{"formula": "silver tetrafluoroaurate (AgAuF4)", "sg": "#12", "xc": "HSE06, on r2SCAN's cells", "HSE06 bandgap pressure coefficient dE_g/dP [meV per GPa]": -102.7}